DFT results

compound	space group	theory	remark	TO phonon frequency at Γ [cm^-1]
alpha-MoO3	Pnma	r2SCAN meta-GGA	the highest polar mode's	1055